Calculated properties

formula & space group & method & result \\
\hline
magnesium indium tungsten oxide (MgIn$_{6}$WO$_{12}$) & P$\bar{1}$, no. 2 & r²SCAN+U & In 5s orbital occupancy per atom 0.6; occupied In 5s band center relative to the valence band maximum -6.25 eV; In 5p orbital occupancy per atom 0.7; occupied In 5p band center relative to the valence band maximum -4.54 eV; W 5d orbital occupancy per atom 3.5; occupied W 5d band center relative to the valence band maximum -3.61 eV \\
EuMnOTe$_{2}$ & C2/m, no. 12 & r2SCAN & Eu 5d orbital occupancy per atom 1.4; occupied Eu 5d band centre relative to E$_{F}$ -4.15 eV; Eu 4f orbital occupancy per atom 6.7; occupied Eu 4f band centre relative to E$_{F}$ -0.43 eV; Mn 3d orbital occupancy per atom 5.4; occupied Mn 3d band centre relative to E$_{F}$ -3.53 eV \\
La$_{5}$Al$_{5}$Sn intermetallic & P$\bar{6}$m2, no. 187 & r2SCAN & La 5d orbital occupancy per atom 2.3; occupied La 5d band centre relative to E$_{F}$ -1.74 eV; La 4f orbital occupancy per atom 0.1; occupied La 4f band centre relative to E$_{F}$ -1.18 eV; Al 3p orbital occupancy per atom 2.1; occupied Al 3p band centre relative to E$_{F}$ -2.62 eV \\
yttrium palladium arsenide (Y$_{2}$Pd$_{6}$As$_{3}$) & P$\bar{6}$2m, no. 189 & r2SCAN & As 4p orbital occupancy per atom 3.7; occupied As 4p band centre relative to E$_{F}$ -4.55 eV \\
nickel cobalt palladium telluride (NiCoPd$_{2}$Te$_{6}$) & R3, no. 146 & r2SCAN & Te 5s orbital occupancy per atom 1.9; occupied Te 5s band centre relative to E$_{F}$ -11.79 eV; Te 5p orbital occupancy per atom 4.2; occupied Te 5p band centre relative to E$_{F}$ -3.51 eV \\
thallium molybdenum oxide (Tl$_{2}$MoO$_{4}$) & C2, no. 5 & r2SCAN & O 2p orbital occupancy per atom 4.7; occupied O 2p band center relative to the valence band maximum -2.38 eV \\
yttrium indium telluride (YInTe$_{2}$) & C2/m, no. 12 & r²SCAN+rVV10 & Te 5p orbital occupancy per atom 4.6; occupied Te 5p band center relative to the valence band maximum -2.56 eV \\
magnesium iron chloride (Mg$_{5}$FeCl$_{12}$) & C2/m, no. 12 & r²SCAN+U+rVV10 & Fe 3d orbital occupancy per atom 6.2; occupied Fe 3d band center relative to the valence band maximum -3.47 eV; Cl 3p orbital occupancy per atom 5.7; occupied Cl 3p band center relative to the valence band maximum -2.66 eV \\
uranium nickel boride (U$_{2}$Ni$_{21}$B$_{6}$) & Fm$\bar{3}$m, no. 225 & r2SCAN & U 6d orbital occupancy per atom 3.7; occupied U 6d band centre relative to E$_{F}$ -3.86 eV; U 5f orbital occupancy per atom 2.9; occupied U 5f band centre relative to E$_{F}$ -1.98 eV; Ni 3d orbital occupancy per atom 8.8; occupied Ni 3d band centre relative to E$_{F}$ -2.28 eV \\
barium rhodium gallium germanide (BaRh$_{2}$GaGe) & I4mm, no. 107 & r2SCAN & Ga 4p orbital occupancy per atom 2.2; occupied Ga 4p band centre relative to E$_{F}$ -2.47 eV; Ge 4s orbital occupancy per atom 1.5; occupied Ge 4s band centre relative to E$_{F}$ -8.82 eV; Ge 4p orbital occupancy per atom 2.9; occupied Ge 4p band centre relative to E$_{F}$ -3.01 eV \\
rubidium sodium protactinium sulfide (RbNaPaS$_{3}$) & P2$_{1}$/m, no. 11 & r²SCAN+rVV10 & Rb 4p orbital occupancy per atom 6.0; occupied Rb 4p band center relative to the valence band maximum -11.89 eV; Pa 6d orbital occupancy per atom 2.4; Pa 5f orbital occupancy per atom 1.8; occupied Pa 5f band center relative to the valence band maximum -1.29 eV; S 3p orbital occupancy per atom 4.8 \\
KCuCdS2 & P2/c & r²SCAN+rVV10 & S 3p orbital occupancy per atom 5.1; occupied S 3p band center relative to the valence band maximum -2.41 eV \\
Rh2Pd3Pt2 & C2/m & r2SCAN & Rh 4d orbital occupancy per atom 8.1; occupied Rh 4d band centre relative to E$_{F}$ -2.65 eV; Pd 4d orbital occupancy per atom 9.2; occupied Pd 4d band centre relative to E$_{F}$ -2.86 eV; Pt 5d orbital occupancy per atom 8.9; occupied Pt 5d band centre relative to E$_{F}$ -3.46 eV \\
O$_{5}$Se$_{2}$ & P2$_{1}$/c, no. 14 & r²SCAN+rVV10 & Se 4p orbital occupancy per atom 1.8; occupied Se 4p band center relative to the valence band maximum -4.88 eV; O 2p orbital occupancy per atom 4.7; occupied O 2p band center relative to the valence band maximum -2.31 eV \\
manganese chromium germanide (Mn$_{2}$CrGe) & F$\bar{4}$3m, no. 216 & r2SCAN & Ge 4p orbital occupancy per atom 3.6; occupied Ge 4p band centre relative to E$_{F}$ -4.01 eV \\
V$_{2}$Ni$_{5}$Pt$_{2}$ intermetallic & P$\bar{1}$, no. 2 & r2SCAN & V 3d orbital occupancy per atom 3.9; occupied V 3d band centre relative to E$_{F}$ -2.35 eV; Ni 3d orbital occupancy per atom 8.8; occupied Ni 3d band centre relative to E$_{F}$ -1.94 eV; Pt 5d orbital occupancy per atom 8.9; occupied Pt 5d band centre relative to E$_{F}$ -4.45 eV \\
Ag$_{3}$Br$_{2}$F$_{6}$Ti & C2/m, no. 12 & r2SCAN & F 2p orbital occupancy per atom 5.6; occupied F 2p band centre relative to E$_{F}$ -3.85 eV \\
calcium palladium silicide (Ca$_{3}$Pd$_{7}$Si$_{4}$) & C2/m, no. 12 & r2SCAN & Pd 4d orbital occupancy per atom 9.4; occupied Pd 4d band centre relative to E$_{F}$ -3.60 eV; Si 3p orbital occupancy per atom 3.1; occupied Si 3p band centre relative to E$_{F}$ -3.41 eV \\
strontium iridium platinum arsenide (Sr$_{2}$IrPt$_{3}$As$_{4}$) & P$\bar{4}$m2, no. 115 & r2SCAN & As 4p orbital occupancy per atom 3.7; occupied As 4p band centre relative to E$_{F}$ -4.45 eV \\
francium rubidium selenide (Fr$_{3}$RbSe$_{2}$) & P$\bar{4}$m2, no. 115 & r²SCAN+rVV10 & Rb 4p orbital occupancy per atom 6.0; occupied Rb 4p band center relative to the valence band maximum -11.39 eV; Se 4p orbital occupancy per atom 5.4; occupied Se 4p band center relative to the valence band maximum -0.46 eV \\
AmK$_{3}$O$_{7}$Si$_{2}$ & Cmcm, no. 63 & r2SCAN & Si 3p orbital occupancy per atom 0.9; occupied Si 3p band center relative to the valence band maximum -5.82 eV; O 2p orbital occupancy per atom 5.1; occupied O 2p band center relative to the valence band maximum -4.27 eV \\
LaNiOP & P4/nmm, no. 129 & r2SCAN & La 5d orbital occupancy per atom 1.4; occupied La 5d band centre relative to E$_{F}$ -4.14 eV; La 4f orbital occupancy per atom 0.2; occupied La 4f band centre relative to E$_{F}$ -3.29 eV; Ni 3d orbital occupancy per atom 8.8; occupied Ni 3d band centre relative to E$_{F}$ -2.54 eV \\
RbBa2ReO6 & P21/c & r2SCAN & Rb 4p orbital occupancy per atom 5.9; occupied Rb 4p band center relative to the valence band maximum -9.30 eV; Ba 5p orbital occupancy per atom 5.9; occupied Ba 5p band center relative to the valence band maximum -10.77 eV; Re 5d orbital occupancy per atom 3.8; occupied Re 5d band center relative to the valence band maximum -4.51 eV \\
RuRh$_{2}$Ga$_{3}$ intermetallic & P$\bar{3}$m1, no. 164 & r2SCAN & Ga 4p orbital occupancy per atom 2.0; occupied Ga 4p band centre relative to E$_{F}$ -4.53 eV \\
C$_{5}$H$_{7}$N$_{2}$O$_{3}$PZn & P2$_{1}$/c, no. 14 & r²SCAN+rVV10 & Zn 3d orbital occupancy per atom 9.9; occupied Zn 3d band center relative to the valence band maximum -4.88 eV; C 2p orbital occupancy per atom 2.8; occupied C 2p band center relative to the valence band maximum -5.34 eV; P 3p orbital occupancy per atom 1.5; occupied P 3p band center relative to the valence band maximum -6.08 eV \\
strontium copper magnesium oxide (SrCuMg$_{30}$O$_{32}$) & P4/mmm, no. 123 & r²SCAN+U & Cu 3d orbital occupancy per atom 9.2; occupied Cu 3d band center relative to the valence band maximum -3.28 eV; O 2p orbital occupancy per atom 5.5; occupied O 2p band center relative to the valence band maximum -2.48 eV \\
AtCd$_{2}$KO$_{6}$ & R3, no. 146 & r2SCAN & K 3p orbital occupancy per atom 6.0; occupied K 3p band center relative to the valence band maximum -10.92 eV; Cd 4d orbital occupancy per atom 9.9; occupied Cd 4d band center relative to the valence band maximum -6.29 eV; At 6p orbital occupancy per atom 1.6; occupied At 6p band center relative to the valence band maximum -5.12 eV \\
Sc$_{2}$RhGa$_{8}$ intermetallic & P4/mmm, no. 123 & r2SCAN & Ga 4p orbital occupancy per atom 2.0; occupied Ga 4p band centre relative to E$_{F}$ -3.93 eV \\
La$_{5}$Pd$_{5}$Pt$_{2}$ intermetallic & C2/m, no. 12 & r2SCAN & La 5d orbital occupancy per atom 2.0; occupied La 5d band centre relative to E$_{F}$ -2.54 eV; La 4f orbital occupancy per atom 0.2; occupied La 4f band centre relative to E$_{F}$ -2.44 eV; Pd 4d orbital occupancy per atom 9.3; occupied Pd 4d band centre relative to E$_{F}$ -3.15 eV \\
La$_{2}$Y$_{3}$Sn$_{4}$ intermetallic & P2$_{1}$/c, no. 14 & r2SCAN & Sn 5s orbital occupancy per atom 1.4; occupied Sn 5s band centre relative to E$_{F}$ -7.13 eV; Sn 5p orbital occupancy per atom 3.1; occupied Sn 5p band centre relative to E$_{F}$ -1.80 eV \\
AuIn2 & Fm-3m & r2SCAN & Au 5d orbital occupancy per atom 9.5; occupied Au 5d band centre relative to E$_{F}$ -5.37 eV; In 5s orbital occupancy per atom 1.2; occupied In 5s band centre relative to E$_{F}$ -5.59 eV; In 5p orbital occupancy per atom 2.0; occupied In 5p band centre relative to E$_{F}$ -3.61 eV \\
Cs3Y3NpSe8 & R-3m & r²SCAN+rVV10 & Cs 5p orbital occupancy per atom 6.0; occupied Cs 5p band center relative to the valence band maximum -8.19 eV; Y 4d orbital occupancy per atom 1.7; Np 6d orbital occupancy per atom 2.3; Np 5f orbital occupancy per atom 3.9; occupied Np 5f band center relative to the valence band maximum -0.56 eV \\